Simulation summary

Compound; Symmetry; Theory; Result
NbW4Mo2 intermetallic; Cm; DFT (r2SCAN); "volume of the unit cell 225.7 Å³; number of formula units Z 2"
B3 Ga2 In1 N6; P-62m; r²SCAN+D3(BJ); "unit-cell volume 160.8 Å³; number of atoms in the cell 12"
C5 Nb2 Si2 Ta1; P3m1; DFT (r2SCAN); "conventional cell volume 126.6 Å³; number of atoms in the cell 10; volume per atom 12.66 Å³"
F1 Na5 Nd4 O16 Si4; I-4; DFT (r2SCAN); "conventional cell volume (60 atoms) 779.4 Å³; volume per atom 12.99 Å³"
MgCd3Se4 (magnesium cadmium selenide); Pmm2; DFT (r2SCAN); "unit-cell volume 225.4 Å³; number of formula units Z 1; volume per atom 28.17 Å³"
Hf2TiO6 (hafnium titanium oxide); P21/c; DFT (r2SCAN); unit-cell volume (36 atoms) 394.6 Å³
V3Cr3Ge2 (vanadium chromium germanide); R32; DFT (r2SCAN); volume of the conventional unit cell (hexagonal axes, Z = 3) 301.2 Å³
L12 AgCu3; Pm-3m; DFT-PBEsol; "cell volume (4 atoms) 51.25 Å³; volume per atom 12.81 Å³"
BaCrS2 (barium chromium sulfide); P4/nmm; DFT (r2SCAN); "volume of the unit cell 194.8 Å³; number of formula units Z 2"
TaPtAl intermetallic; P63/mmc; DFT (r2SCAN); "unit cell volume 94.62 Å³; number of atoms in the cell 6"
As2 Mg1 O8 Si1; Amm2; DFT (r2SCAN); unit-cell volume (Z = 2) 268.1 Å³
Ge3Si7; I-4m2; MACE-MPA-0 (machine-learned potential); "unit cell volume 424.0 Å³; number of formula units Z 2"
KCa2TaO5 (potassium calcium tantalum oxide); Immm; DFT (LDA); "volume of the unit cell 247.6 Å³; number of atoms in the cell 18"
zinc-blende CuI; -; DFT (r2SCAN); "unit cell volume (Z = 4) 218.5 Å³; volume per atom 27.31 Å³"
Li2Mg2V3F12 (lithium magnesium vanadium fluoride); P-31m; r²SCAN+U; "volume of the conventional unit cell 214.7 Å³; number of atoms in the cell 19"
ordered LuAl0.5Ga0.5O3; Cm; DFT-PBEsol; unit cell volume (20 atoms) 233.1 Å³
rock-salt VC; Fm-3m; DFT (LDA); "unit cell volume 68.46 Å³; number of formula units Z 4"
VWN2; P-62m; DFT (r2SCAN); "unit cell volume (Z = 3) 113.0 Å³; volume per atom 9.418 Å³"
Ge1 Pd1 S6 Sb2; C2/m; r²SCAN+rVV10; unit cell volume (40 atoms) 950.4 Å³
Al1 As2 Ga3 Sb2; Cm; DFT-PBE; "unit cell volume 428.9 Å³; number of formula units Z 2; volume per atom 26.80 Å³"
Rh5CuAl6 intermetallic; Immm; DFT (r2SCAN); "conventional cell volume (24 atoms) 316.8 Å³; volume per atom 13.20 Å³"
TiIrCo2 intermetallic; P4/mmm; DFT (LDA); "cell volume V 47.26 Å³; number of atoms in the cell 4"
Zn2AlSb(OH)12; P-3; r²SCAN+rVV10; "unit-cell volume 242.5 Å³; number of atoms in the cell 28; volume per atom 8.660 Å³"
TaAu4 intermetallic; I4/m; BEEF-vdW; unit cell volume (10 atoms) 181.1 Å³
InSb3Se2Te4; R3m; r²SCAN+D3(BJ); "unit cell volume (hexagonal axes, Z = 3) 914.7 Å³; volume per atom 30.49 Å³"
CoNiCu6; Cmmm; DFT (r2SCAN); "cell volume 180.5 Å³; number of formula units Z 2"
AlMo3 intermetallic; Immm; DFT (r2SCAN); "cell volume 123.2 Å³; number of atoms in the cell 8"
MgLiP (magnesium lithium phosphide); P-62m; PET-OMat-S+D3(BJ) (machine-learned potential); "conventional cell volume 134.5 Å³; number of formula units Z 3"
ordered Si0.5Sn0.5; P3m1; GFN1-xTB (tight binding); "unit cell volume (20 atoms) 550.6 Å³; volume per atom 27.53 Å³"
Rh8Cu intermetallic; I4/mmm; GFN1-xTB (tight binding); "unit cell volume 255.9 Å³; number of formula units Z 2; volume per atom 14.22 Å³"
LaYBiSe (lanthanum yttrium bismuth selenide); Cm; SOGGA; "unit cell volume (8 atoms) 227.5 Å³; volume per atom 28.44 Å³"
V5Mn4Co intermetallic; P4/mmm; DFT (r2SCAN); "volume of the unit cell 128.7 Å³; number of atoms in the cell 10"